Computed values

Task: estimate the Boltzmann equation in PET-MAD, on a structure that the potential relaxed and DFT didn't result for I3NaSr (R3c) (temperature: 300).
Answer: average phonon broadening relative to mode frequency at 300 K from the BTE with a machine-learning force field 6.00 %